Calculated properties

Calculations on tetragonal MgO6Sr2W (space group I4/m, #87) (temperature: 300) with r2SCAN+U yield a lattice thermal conductivity along c at 300 K by the Boltzmann equation in r2SCAN+U of 3.01 W/(m K).